DFT results

[GGA-PBEsol] cubic intermetallic TaMnRuGa (110) (F-43m), 8.5 Å film: N(E) within ~0.2 eV of EF = 0.637 states/eV per atom, degree of spin polarisation around EF = -38.87 %, largest single-site spin moment (m_max) = 3.140 μB
[v2-sregTM] hexagonal Cr2GeN (P63/mmc), on the lattice of Ti2GeN: N(E) within ~0.2 eV of EF = 0.638 states/eV per atom, degree of spin polarisation around EF = 20.34 %, largest single-site spin moment (m_max) = 2.515 μB
[HSE06 hybrid DFT] hexagonal hafnium nickel phosphide HfNiP (P63/mmc): N(E) within ~0.2 eV of EF = 0.368 states/eV per atom
[GGA-PBEsol] cubic intermetallic SrCa3Rh (Pm-3m): N(E) within ~0.2 eV of EF = 0.858 states/eV per atom, G_Hill = 16.35 GPa, Hill-averaged Young's modulus = 41.22 GPa, second-order elastic constant C11 = 57.92 GPa, second-order elastic constant C12 = 14.15 GPa, second-order elastic constant C44 = 13.43 GPa
[r2SCAN+rVV10] FePt2 (P-62m): N(E) within ~0.2 eV of EF = 0.563 states/eV per atom, degree of spin polarisation around EF = -56.20 %, largest single-site spin moment (m_max) = 3.392 μB
[GFN1-xTB (tight binding)] Si7C3 (Cm): N(E) within ~0.2 eV of EF = 0.078 states/eV per atom
[AM05] tetragonal intermetallic Mo3Sn (P4/mmm), on the lattice of Ta3Sn: N(E) within ~0.2 eV of EF = 1.183 states/eV per atom, Fermi-surface average of vF = 3.265 10⁵ m/s
[HSE12] V2NbSi2 (P4/mbm): N(E) within ~0.2 eV of EF = 0.444 states/eV per atom